Computed values

YRu [P63/mmc]
functional: DFT-LDA
volume of the conventional unit cell (Z = 2): 87.18 Å³
volume per atom: 21.79 Å³

antiperovskite Sc3AlC [Pm-3m]
functional: GGA-PBE
unit cell volume (Z = 1): 91.50 Å³

SrAg2GeS4 [I222]
functional: r²SCAN
unit-cell volume (Z = 2): 361.9 Å³
volume per atom: 22.62 Å³

Li16CuFe8B7O32 [C2]
functional: HSE
unit-cell volume: 1225 Å³
number of atoms in the cell: 128

Hg2CdSe2S [Cmc21]
functional: r²SCAN+rVV10
unit cell volume (Z = 4): 663.1 Å³

ScNi2 [Fd-3m]
functional: GGA-PBE
volume of the conventional unit cell: 330.4 Å³
number of atoms in the cell: 24

Lu3ScSb4 [Pm-3m]
functional: DFT-LDA
cell volume V: 202.9 Å³
number of formula units Z: 1
volume per atom: 25.36 Å³

MnP-type PdGe [Pnma]
functional: r²SCAN
cell volume V: 129.1 Å³
number of formula units Z: 4

W6RuCo [Pm-3]
functional: PET-OMat-S (machine-learned potential)
unit cell volume: 122.9 Å³
number of formula units Z: 1

Mn2Fe7Co8B2 [Cmmm]
functional: GGA-PBE
cell volume V: 411.5 Å³
number of formula units Z: 2

CdZn3STe3 [Pmm2]
functional: SevenNet-0 (machine-learned potential)
cell volume V: 229.0 Å³
number of atoms in the cell: 8
volume per atom: 28.62 Å³

CuAlSn [F-43m]
functional: r²SCAN+rVV10
unit-cell volume: 220.1 Å³
number of formula units Z: 4

Cd3Zn3S4Te2 [P3m1]
functional: PET-OMat-S (machine-learned potential)
cell volume V: 314.5 Å³
number of formula units Z: 1

chalcopyrite MgGeAs2
functional: r²SCAN+rVV10
unit cell volume (16 atoms): 390.7 Å³
volume per atom: 24.42 Å³

NbSnSe2Te2 [P2/m]
functional: DFT-LDA
volume of the conventional unit cell (6 atoms): 158.3 Å³

Nb2Ta3Mo4 [P-3m1]
functional: HISS
unit-cell volume (9 atoms): 149.8 Å³
volume per atom: 16.65 Å³

CsLiGeF6 [P312]
functional: PBEsol+D3(BJ)
volume of the unit cell: 147.3 Å³
number of formula units Z: 1

BiO(IO3) [Pca21]
functional: r²SCAN+rVV10
unit cell volume (24 atoms): 353.0 Å³
volume per atom: 14.71 Å³

Ga3Al2NSb4 [R3m]
functional: PET-OMAD-S (machine-learned potential)
unit-cell volume (hexagonal axes): 756.5 Å³
number of formula units Z: 3

Ba3Al10TiO20 [C2/m]
functional: r²SCAN
cell volume V (68 atoms): 842.5 Å³

Sc4IrCu3 [P4/mmm]
functional: GGA-PBEsol
unit-cell volume (Z = 1): 131.5 Å³

RbY3Zr2O9 [P21/m]
functional: GGA-PBEsol
cell volume (Z = 4): 839.4 Å³

V2TcO6Cl2 [P-3m1]
functional: r²SCAN+rVV10
unit cell volume: 178.1 Å³
number of formula units Z: 1

SrRhZn2 [Cmcm]
functional: r²SCAN
cell volume (16 atoms): 338.7 Å³
volume per atom: 21.17 Å³

Mg2CdTeO6 [R3]
functional: GGA-PBEsol
unit cell volume (hexagonal axes, 30 atoms): 345.0 Å³
volume per atom: 11.50 Å³

NaLi3WO5 [P-1]
functional: r²SCAN
unit cell volume: 198.6 Å³
number of formula units Z: 2
volume per atom: 9.930 Å³

L10 TiIr
functional: HSEsol
volume of the conventional unit cell: 28.88 Å³
number of formula units Z: 1

C13H14CuN2O6 [P-1]
functional: r²SCAN+rVV10
cell volume: 669.6 Å³
number of formula units Z: 2

Pb4O2SBr2 [C2/m]
functional: GGA-PBEsol
cell volume V: 449.1 Å³
number of atoms in the cell: 18
volume per atom: 24.95 Å³

Cd2Zn5S4Se3 [R3m]
functional: PET-OMat-S (machine-learned potential)
unit cell volume (hexagonal axes, Z = 3): 977.2 Å³

AlIn2Ga3Sb6 [C222]
functional: GGA-PBEsol
unit cell volume: 579.5 Å³
number of formula units Z: 2
volume per atom: 24.14 Å³

InGeSb [R-3m]
functional: PET-OMAD-S (machine-learned potential)
unit-cell volume (hexagonal axes, 18 atoms): 554.8 Å³